YMn2Si2 (space group I4/mmm) | r2SCAN | magnetic moment: 0.00 μB/formula unit
LiSc3As2TeS (space group R3m) | r2SCAN | magnetic moment: 0.00 μB/formula unit
CuPdO2 (space group P42/mmc) | r2SCAN+U | magnetic moment: 0.00 μB/formula unit
Y3Cu3Sb4 (space group I-43d) | r2SCAN+rVV10 | magnetic moment: 0.00 μB/formula unit
K6Na2OSe (space group Fm-3m) | r2SCAN | magnetic moment: 0.00 μB/formula unit
Pt5Ga3 (space group Cmmm) | r2SCAN | magnetic moment: 0.00 μB/formula unit
Li2WF6 (space group P4_2/mnm) | r2SCAN+U | magnetic moment: 2.00 μB/formula unit
Ba7Fe5Ge2O20 (space group R-3m) | r2SCAN+U | magnetic moment: 6.00 μB/formula unit